Computed values

We ran PET-MAD-S 1.6 (machine-learned potential) on La3ZnIn2 (space group P4/mmm) (remark: without LO-TO splitting) and found that its highest zone-center phonon frequency is 116 cm⁻¹. We ran r²SCAN on Ge7Si25 (space group P1) (remark: without LO-TO splitting) and found that its highest zone-center phonon frequency is 506 cm⁻¹.